Computed values

trigonal V(OH)2 (P-3m1) was studied in r2SCAN+U+rVV10, where its cell volume equals 40.85 Å³, its number of formula units Z equals 1 and its volume per atom equals 8.170 Å³.
Within rev-vdW-DF2, 1T-chromium ditelluride is found to have a unit cell volume of 75.56 Å³ and a number of atoms in the cell of 3.
Within HSE06 hybrid DFT, tetragonal FePd3Al4 (P4/mmm) is found to have a cell volume of 107.6 Å³ and a number of formula units Z of 1.
TiO2 (P3121) was studied in DFT (PBEsol), where its volume of the conventional unit cell equals 177.3 Å³, its number of atoms in the cell equals 9 and its volume per atom equals 19.70 Å³.
Within r2SCAN+rVV10, Zr2CCl2 (P-3m1) is found to have a unit cell volume of 91.55 Å³ and a number of formula units Z of 1.
tetragonal HfZrRu2Sb2 (P-4m2) was studied in SCAN+rVV10, where its unit cell volume (6 atoms) equals 122.3 Å³.
tetragonal MgCd2Hg2Se5 (I-4m2) was studied in r2SCAN meta-GGA, where its cell volume (20 atoms) equals 572.9 Å³ and its volume per atom equals 28.64 Å³.
rhombohedral CsClF6 (R-3m) was studied in PET-MAD-S 1.6+D3(BJ) (machine-learned potential), where its unit-cell volume (hexagonal axes, Z = 3) equals 410.0 Å³.
Within DFT (PBEsol), tetragonal CaScTl6 (P4/mmm) is found to have a cell volume (Z = 1) of 204.3 Å³ and a volume per atom of 25.54 Å³.
2H-tungsten diselenide was studied in GFN1-xTB (tight binding), where its unit cell volume equals 113.1 Å³, its number of formula units Z equals 2 and its volume per atom equals 18.85 Å³.
Within r2SCAN meta-GGA, RbO3Cl (R3m) is found to have a unit cell volume (hexagonal axes, Z = 3) of 259.8 Å³ and a volume per atom of 17.32 Å³.
trigonal La2YScO6 (P3m1) was studied in MACE-MPA-0+D3(BJ) (machine-learned potential), where its unit cell volume equals 141.4 Å³, its number of atoms in the cell equals 10 and its volume per atom equals 14.14 Å³.
monoclinic Ti7Nb2C6Sb2 (C2/m) was studied in r2SCAN meta-GGA, where its unit cell volume equals 467.5 Å³ and its number of atoms in the cell equals 34.
orthorhombic Pt2AgZn (Pmmm) was studied in optB88-vdW, where its cell volume V equals 63.01 Å³ and its number of formula units Z equals 1.
Within DFT (PBEsol), monoclinic Al8C3Ge3 (C2/m) is found to have a volume of the conventional unit cell (Z = 2) of 441.6 Å³.
monoclinic Hf4Se3S5 (Cm) was studied in PBE+D3(BJ), where its unit cell volume equals 545.3 Å³ and its number of atoms in the cell equals 24.
LaMnNbO6 (P312) was studied in DFT (PBEsol), where its unit cell volume (9 atoms) equals 116.2 Å³.
rhombohedral Cr3Mo3Ge2 (R32) was studied in DFT (PBEsol), where its cell volume (hexagonal axes, Z = 3) equals 318.3 Å³ and its volume per atom equals 13.26 Å³.
tetragonal Li2SrGeTe4 (I-42m) was studied in r2SCAN+rVV10, where its cell volume V equals 481.6 Å³ and its number of atoms in the cell equals 16.
Within r2SCAN meta-GGA, monoclinic KNaBe2F6 (C2/c) is found to have a volume of the conventional unit cell of 488.8 Å³, a number of formula units Z of 4 and a volume per atom of 12.22 Å³.
orthorhombic Sn2NF4Cl (Pmmm) was studied in DFT-LDA, where its cell volume (Z = 1) equals 156.7 Å³ and its volume per atom equals 19.59 Å³.
Within r2SCAN meta-GGA, tetragonal Sn2Si5C (P-42m) is found to have a cell volume V of 161.8 Å³ and a number of formula units Z of 1.
Within PET-OMat-S (machine-learned potential), monoclinic Y2Cd3Si2 (C2/m) is found to have a conventional cell volume (14 atoms) of 305.2 Å³.
orthorhombic Rb2Na4AsP (Pmm2) was studied in r2SCAN meta-GGA, where its unit cell volume equals 246.9 Å³ and its number of formula units Z equals 1.
monoclinic LiAgSb2O4 (Pm) was studied in vdW-DF2, where its cell volume V (Z = 1) equals 140.5 Å³.
Within DFT (PBEsol), MgCo2AsP (I4mm) is found to have a unit cell volume of 135.3 Å³ and a number of formula units Z of 2.
Within r2SCAN+U, trigonal MgMnTeO6 (P312) is found to have a volume of the conventional unit cell of 97.02 Å³ and a number of formula units Z of 1.
Within r2SCAN meta-GGA, tetragonal ZrSiS (zirconium silicon sulfide) (P4/nmm) is found to have a volume of the conventional unit cell of 102.6 Å³, a number of formula units Z of 2 and a volume per atom of 17.10 Å³.
monoclinic NbAsSe5 (P2_1/m) was studied in r2SCAN+D3(BJ), where its conventional cell volume equals 318.8 Å³ and its number of atoms in the cell equals 14.
tetragonal Ca2Au3InGa4 (P-4m2) was studied in PET-OMat-S (machine-learned potential), where its conventional cell volume (10 atoms) equals 215.0 Å³ and its volume per atom equals 21.50 Å³.
Within SevenNet-0+D3(BJ) (machine-learned potential), monoclinic HfZrSSe3 (Pm) is found to have a unit-cell volume of 141.1 Å³ and a number of formula units Z of 1.
tetragonal MgHfPt2Sb2 (P-4m2) was studied in r2SCAN+rVV10, where its unit-cell volume equals 126.2 Å³ and its number of atoms in the cell equals 6.